Computed values

crystal	symmetry	method	Fermi-level density of states [per eV per atom]
MgZr$_5$Zn$_6$	Immm	r2SCAN meta-GGA	0.52
SrCaRhP	Amm2	r2SCAN meta-GGA	0.19
CrRuRh2	I4/mmm	r2SCAN meta-GGA	0.65
SrMg$_4$Au	Pmma	r2SCAN meta-GGA	0.44
SrLaAg$_{10}$	Pmmm	r2SCAN meta-GGA	0.49
Sr$_6$Ag$_2$S	P2$_1$/c	r2SCAN meta-GGA	0.72
Mg$_2$AgIn	I4/mmm	r2SCAN meta-GGA	0.33
Nb$_2$Ru$_3$Sn	Cmmm	r2SCAN meta-GGA	0.87